First-principles data

Q: What does PET-MAD, harmonic, at constant volume, on a structure that the potential relaxed and DFT didn't give for Mg2 Sc2 Te5 (space group Cm)?
A: The lattice specific heat C$_v$ at 298 K (harmonic phonons, ML potential) is 215.1 J/(mol K).

Q: What does PET-MAD, harmonic, at constant volume, on a structure that the potential relaxed and DFT didn't give for Rh1 Te4 Zr1 (space group Pmn2$_1$)?
A: The lattice specific heat C$_v$ at 298 K (harmonic phonons, ML potential) is 144.6 J/(mol K).

Q: What does PET-OMat, harmonic, at constant volume, on a structure that the potential relaxed and DFT didn't give for Fe1 La2 S4 (space group I$\bar{4}$m2)?
A: The lattice specific heat C$_v$ at 298 K (harmonic phonons, ML potential) is 163.1 J/(mol K).

Q: What does PET-OMat, harmonic, at constant volume, on a structure that the potential relaxed and DFT didn't give for Co1 Mn1 O5 Y1 (space group C2/c)?
A: The lattice specific heat C$_v$ at 298 K (harmonic phonons, ML potential) is 146.4 J/(mol K).

Task: estimate the a learned potential, harmonic, at constant volume, without any electrons' part, on a structure that the potential relaxed and DFT didn't result for Co1 Ga1 V6 (space group Pm$\bar{3}$).
Answer: lattice specific heat C$_v$ at 298 K (harmonic phonons, ML potential) 182.4 J/(mol K)

Q: What does PET-MAD, harmonic, at constant volume, on a structure that the potential relaxed and DFT didn't give for O4 Zn2 Zr1 (space group Pc)?
A: The lattice specific heat C$_v$ at 298 K (harmonic phonons, ML potential) is 135.8 J/(mol K).

Task: estimate the PET-OMat, harmonic, at constant volume, on a structure that the potential relaxed and DFT didn't result for Mg2WFe (space group P4/nmm).
Answer: lattice specific heat C$_v$ at 298 K (harmonic phonons, ML potential) 94.4 J/(mol K)

Task: estimate the a learned potential, harmonic, at constant volume, without any electrons' part, on a structure that the potential relaxed and DFT didn't result for HfSnO3 (space group Pbam).
Answer: lattice specific heat C$_v$ at 298 K (harmonic phonons, ML potential) 102.5 J/(mol K)

Q: What does PET-MAD, harmonic, at constant volume, on a structure that the potential relaxed and DFT didn't give for As2 Br2 Mg1 Sn3 (space group P$\bar{3}$m1)?
A: The lattice specific heat C$_v$ at 298 K (harmonic phonons, ML potential) is 193.6 J/(mol K).

Task: estimate the PET-OMat, harmonic, at constant volume, on a structure that the potential relaxed and DFT didn't result for Bi2 Hf1 Mn1 S6 (space group C2/m).
Answer: lattice specific heat C$_v$ at 298 K (harmonic phonons, ML potential) 234 J/(mol K)

Task: estimate the PET-OMat, harmonic, at constant volume, on a structure that the potential relaxed and DFT didn't result for Co1 F6 Zn2 (space group P4$_2$/mnm).
Answer: lattice specific heat C$_v$ at 298 K (harmonic phonons, ML potential) 197.1 J/(mol K)

Q: What does PET-MAD, harmonic, at constant volume, on a structure that the potential relaxed and DFT didn't give for NaPdZn (space group P2/m)?
A: The lattice specific heat C$_v$ at 298 K (harmonic phonons, ML potential) is 72.3 J/(mol K).

Q: What does PET-MAD, harmonic, at constant volume, on a structure that the potential relaxed and DFT didn't give for BaCrHfO6 (space group P-1)?
A: The lattice specific heat C$_v$ at 298 K (harmonic phonons, ML potential) is 169.2 J/(mol K).

Task: estimate the a learned potential, harmonic, at constant volume, without any electrons' part, on a structure that the potential relaxed and DFT didn't result for Co1 Os7 Si8 (space group Pm$\bar{3}$m).
Answer: lattice specific heat C$_v$ at 298 K (harmonic phonons, ML potential) 354 J/(mol K)

Task: estimate the PET-MAD, harmonic, at constant volume, on a structure that the potential relaxed and DFT didn't result for Si3 Zr1 (space group Pmma).
Answer: lattice specific heat C$_v$ at 298 K (harmonic phonons, ML potential) 85.6 J/(mol K)

Q: What does a learned potential, harmonic, at constant volume, without any electrons' part, on a structure that the potential relaxed and DFT didn't give for Ba3 In2 O4 Y1 (space group P$\bar{4}$2$_1$m)?
A: The lattice specific heat C$_v$ at 298 K (harmonic phonons, ML potential) is 226 J/(mol K).

Q: What does PET-MAD, harmonic, at constant volume, on a structure that the potential relaxed and DFT didn't give for Ba2 Cu1 In1 S4 (space group P2$_1$/c)?
A: The lattice specific heat C$_v$ at 298 K (harmonic phonons, ML potential) is 188.0 J/(mol K).

Task: estimate the a learned potential, harmonic, at constant volume, without any electrons' part, on a structure that the potential relaxed and DFT didn't result for Li1 Ni4 Si1 (space group Cmmm) (element: Ni).
Answer: lattice specific heat C$_v$ at 298 K (harmonic phonons, ML potential) 128.4 J/(mol K)

Task: estimate the a learned potential, harmonic, at constant volume, without any electrons' part, on a structure that the potential relaxed and DFT didn't result for langasite-type Sr$_3$Fe$_3$TaSi$_2$O$_{14}$.
Answer: lattice specific heat C$_v$ at 298 K (harmonic phonons, ML potential) 419 J/(mol K)

Q: What does PET-MAD, harmonic, at constant volume, on a structure that the potential relaxed and DFT didn't give for Mo1 O4 Sn2 (space group P4$_2$/m)?
A: The lattice specific heat C$_v$ at 298 K (harmonic phonons, ML potential) is 141.4 J/(mol K).

Q: What does PET-MAD, harmonic, at constant volume, on a structure that the potential relaxed and DFT didn't give for Y2IrSe5 (space group Cm)?
A: The lattice specific heat C$_v$ at 298 K (harmonic phonons, ML potential) is 190.4 J/(mol K).

Q: What does PET-MAD, harmonic, at constant volume, on a structure that the potential relaxed and DFT didn't give for Ir3Pt2P2 (space group R-3m)?
A: The lattice specific heat C$_v$ at 298 K (harmonic phonons, ML potential) is 159.6 J/(mol K).